r2SCAN+rVV10 run on CuGeAsSe in R3m, No. 160 finished: cell volume (hexagonal axes, 12 atoms) = 257.5 Å³, volume per atom = 21.46 Å³
r2SCAN+rVV10 run on Y2PtP2S in Pm, No. 6 finished: unit cell volume = 235.6 Å³, number of formula units Z = 2
r²SCAN run on Ti3In in I4/mmm, No. 139 finished: unit-cell volume (8 atoms) = 144.2 Å³
SevenNet-0 (machine-learned potential) run on BaPbHfSnO6 in I-4 finished: volume of the conventional unit cell = 288.0 Å³, number of formula units Z = 2